{"formula": "Fe2PdAg", "sg": "P4/nmm", "case": "compare: mixture", "xc": "BEEF-vdW against the same mixture relaxed again", "BEEF-vdW decomposition energy ΔE_d (compound minus competing-phase mixture) [meV atom⁻¹]": 2}